compound	symmetry	theory	result
cubic YbAgSb	F-43m	PBEsol	conventional cell volume 297.2 Å³; number of formula units Z 4
hexagonal CsRuO3	P63/mmc	r2SCAN+rVV10	conventional cell volume (Z = 2) 174.2 Å³
Na3RhTe6	R-3c	r2SCAN+rVV10	conventional cell volume (hexagonal axes, Z = 6) 1729 Å³; volume per atom 28.82 Å³
tetragonal Mn2GeO4	P-42m	r2SCAN	conventional cell volume 96.95 Å³; number of formula units Z 1